Computed values

Calculations on the In primary knock-on atom in AlAs with PBEsol Born-Oppenheimer dynamics with relativistic knock-on kinematics yield a threshold electron beam energy for displacement damage of 349 keV.
With PBEsol Born-Oppenheimer dynamics with relativistic knock-on kinematics, we obtain for Zn knocked out of GaN at +0.8% strain a threshold electron beam energy for displacement damage of 298 keV.